First-principles data

## tetragonal Sc2Pt3Bi in P4/mmm
DFT (r2SCAN) results
magnetic moment: 0.00 μB per formula unit

## CrWN2 in Cmcm
DFT (r2SCAN) results
total spin moment per formula unit: 0.00 μB